Simulation summary

We ran DFT-r2SCAN on Li3AuO (Pm-3m) and found that its net moment per formula unit is 0.00 μB.
When Al2Fe3Si3 (P-4n2) is calculated with DFT-r2SCAN, the magnetic moment per formula unit is 0.00 μB.
We ran r2SCAN+U+rVV10 on Co2Cs2O5 (R32) and found that its total magnetic moment per formula unit is 0.00 μB.
We ran WC on Co3GaN (Pm-3m) and found that its total magnetic moment is 2.46 μB/formula unit.